- Hf2CO2 [P21/m]: PET-MAD, harmonic, at constant volume, on a structure that the potential relaxed and DFT didn't harmonic heat capacity at 298 K by a learned potential 94.5 J/(mol K)